Simulation summary

[r2SCAN+rVV10] La4AsP2Te (space group P2/m): Fermi-level density of states g(EF) in the presence of SOC = 0.27 per eV per atom